Simulation summary

| crystal | space group | case | theory | result |
|---|---|---|---|---|
| hafnium niobium nickel silicide (HfNbNi2Si4) | P4mm, no. 99 | - | r2SCAN | density of states at the Fermi level with spin-orbit coupling 0.34 per eV per atom; spin-orbit-corrected cohesive energy E_coh 5.62 eV atom⁻¹ |
| cesium manganese tin oxide (Cs2MnSn3O8) | R3m, no. 160 | - | r2SCAN+U shifted to the HSE06 gap | ordinary-ray index of refraction at a wavelength of 589 nm 1.84; index of refraction along c at a wavelength of 589 nm 1.76 |
| HgTlInSnI4 | Cm, no. 8 | - | OFR2 | directional harmonic mean hole mass ⟨1/mh*⟩⁻¹ 0.329 m₀ |
| potassium aluminum fluoride (K3AlF6) | Fm-3m, no. 225 | CB electrons | r2SCAN+SOC | thermopower at 600 K for a doping level of 1e+18 cm⁻³ -507 μV K⁻¹; thermopower at 600 K for a doping level of 1e+19 cm⁻³ -311 μV K⁻¹; thermopower at 600 K for a doping level of 1e+20 cm⁻³ -134 μV K⁻¹ |